{"formula": "Cl4 S1 Se3 Y4", "sg": "Fmm2", "case": "strained +1.5% in shear between [100] and [001]", "xc": "rVV10", "lowest optical phonon frequency at Γ (imaginary shown as negative) [cm⁻¹]": 58.78}
{"formula": "iridium germanide (IrGe4)", "sg": "P3_121", "xc": "DFT-HSE06", "N(E) within ~0.4 eV of EF [states/eV per atom]": 0.173}
{"formula": "CuAsSe", "sg": "P-3m1", "xc": "DFT-r2SCAN", "Cu 3d projected DOS at the Fermi level (states/eV per Cu atom)": 0.15, "As 4s projected DOS at the Fermi level (states/eV per As atom)": 0.056, "As 4p projected DOS at the Fermi level (states/eV per As atom)": 0.30, "Se 4p projected DOS at the Fermi level (states/eV per Se atom)": 0.28}
{"formula": "intermetallic CaIn", "sg": "I4/mmm", "case": "(101) face, top layer 2 In, then Ca", "xc": "DFT-r2SCAN", "surface energy [J m-2]": 0.76}
{"formula": "a-Hf0.5Nb0.5O1.64N0.41/GaN stack", "xc": "r2SCAN with hybrid band edges", "remark": "a learned potential made the glass; this method failed a lab check: barrier for electrons", "conduction-edge offset (Hf0.5Nb0.5O1.64N0.41 minus GaN) [eV]": 0.391}
{"formula": "Ca1 Cu1 Sc1 Se1 Te2", "sg": "Cmcm", "xc": "DFT-r2SCAN", "calculated minimum vertical gap between the valence and conduction bands [eV]": 0.84, "calculated electronic band gap Eg with SOC included [eV]": 0.42}
{"formula": "keatite (silica)", "xc": "DD-r2SCANH", "excess of the smallest direct bandgap over the fundamental bandgap at the DD-r2SCANH level [eV]": 0.04}
{"formula": "thallium holmium plutonium sulfide (Tl3Ho2PuS6)", "sg": "C2/m", "xc": "r2SCAN+rVV10", "average volume per atom [Å³ per atom]": 25.9}